r2SCAN run on YSc2Si4 [Immm] finished: energy above the hull (EAH) = 1 meV per atom, cohesive energy (E_coh) = 5.18 eV/atom, density of states at the Fermi level = 0.28 per eV per atom, γ_bare = 4.62 mJ/(mol K²), crystal density = 3.75 g cm⁻³